First-principles data

Crystal; Symmetry; Functional; Result
monoclinic HfSn₂S₂Se₄; Cm; PET-OMat-S+D3(BJ) (machine-learned potential); "unit cell volume 440.4 Å³; number of formula units Z 2"
tetragonal K₂HgO₂; I4/mmm; optB86b-vdW; "conventional cell volume 211.2 Å³; number of formula units Z 2"
triclinic CuCrO₄; P-1; r²SCAN+U+rVV10; "volume of the conventional unit cell 156.7 Å³; number of atoms in the cell 12"
monoclinic Pd₃CuTe; P2₁/m; r²SCAN; unit-cell volume (Z = 2) 158.8 Å³
rhombohedral NaLu₂PS₂; R-3m; r²SCAN+rVV10; "unit-cell volume (hexagonal axes) 386.8 Å³; number of atoms in the cell 18"
monoclinic Ge₇Si; Cm; HISS+SOC; "cell volume V 353.2 Å³; number of formula units Z 2"
monoclinic LiSrPuTe₃; P2₁/m; r²SCAN+rVV10; "unit cell volume (Z = 2) 391.7 Å³; volume per atom 32.64 Å³"
ScPdAs2; P4/nmm; PBEsol; "unit-cell volume 136.8 Å³; number of atoms in the cell 8"
monoclinic MgPb₃S₄; C2/m; r²SCAN; "cell volume V 392.3 Å³; number of formula units Z 2"
triclinic Sr₄Ca₄Mg₃Ag; P1; PBEsol; "unit cell volume 450.7 Å³; number of atoms in the cell 12"
Ga3AlN2P2; Cmm2; PBEsol+D3(BJ); unit cell volume (16 atoms) 242.1 Å³
trigonal In₄TeSe₂S; P3m1; PBE+D4; "cell volume V 241.8 Å³; number of formula units Z 1"
TlGaSSe; P63mc; r²SCAN+D3(BJ); "unit cell volume (8 atoms) 205.3 Å³; volume per atom 25.66 Å³"
hexagonal V₃Cu₄; P6/mmm; PBEsol; "unit cell volume 86.74 Å³; number of atoms in the cell 7"
trigonal Ga₂PAs; P3m1; r²SCAN+D4; unit cell volume (4 atoms) 84.91 Å³
SnHgTeSe; Cm; PET-MAD-S 1.6 (machine-learned potential); "unit-cell volume 529.9 Å³; number of formula units Z 4"